1. TiGeSi (space group Cmcm, No. 63): r²SCAN mean phonon frequency (Ti) 252 cm-1, mean phonon frequency (Ge) 178 cm-1, mean phonon frequency (Si) 286 cm-1
2. ZrSnO3 (space group R-3): r2SCAN+rVV10 mean phonon frequency (Zr) 221 cm-1, mean phonon frequency (Sn) 132 cm-1, mean phonon frequency (O) 404 cm-1
3. Cu₂ZnO₄ (space group Fd-3m, No. 227): r²SCAN mean phonon frequency (Cu) 265 cm-1, mean phonon frequency (Zn) 186 cm-1, mean phonon frequency (O) 459 cm-1
4. Sr₂Ti₄O₉F₂ (space group C2/m, No. 12): r²SCAN mean phonon frequency (Sr) 118 cm-1, mean phonon frequency (Ti) 324 cm-1, mean phonon frequency (O) 426 cm-1, mean phonon frequency (F) 260 cm-1
5. MgNiCoF₆ (space group P-31c, No. 163): r2SCAN+U mean phonon frequency (Mg) 352 cm-1, mean phonon frequency (Ni) 224 cm-1, mean phonon frequency (Co) 223 cm-1, mean phonon frequency (F) 313 cm-1
6. Mo₂C (space group Pnnm, No. 58): r²SCAN mean phonon frequency (Mo) 193 cm-1, mean phonon frequency (C) 602 cm-1
7. CaY4S7 (space group Cm): r²SCAN mean phonon frequency (Ca) 196 cm-1, mean phonon frequency (Y) 141 cm-1, mean phonon frequency (S) 226 cm-1
8. Sr₃B₂S₆ (space group C2/c, No. 15): r²SCAN mean phonon frequency (Sr) 108 cm-1, mean phonon frequency (B) 630 cm-1, mean phonon frequency (S) 237 cm-1
9. Tb3ONSe2 (space group C2/m): r²SCAN mean phonon frequency (Tb) 129 cm-1, mean phonon frequency (O) 406 cm-1, mean phonon frequency (N) 483 cm-1, mean phonon frequency (Se) 141 cm-1
10. Cu₃TaTeS₃ (space group R3m, No. 160): r²SCAN mean phonon frequency (Cu) 127 cm-1, mean phonon frequency (Ta) 160 cm-1, mean phonon frequency (Te) 122 cm-1, mean phonon frequency (S) 274 cm-1
11. NaBa₄CuO₄(CO₃)₂ (space group I-42m, No. 121): r²SCAN mean phonon frequency (Na) 249 cm-1, mean phonon frequency (Ba) 103 cm-1, mean phonon frequency (Cu) 285 cm-1, mean phonon frequency (C) 994 cm-1, mean phonon frequency (O) 427 cm-1
12. Eu₂(CN₂)Cl₂ (space group C2/m, No. 12): r²SCAN mean phonon frequency (Eu) 92 cm-1, mean phonon frequency (C) 846 cm-1, mean phonon frequency (N) 554 cm-1, mean phonon frequency (Cl) 153 cm-1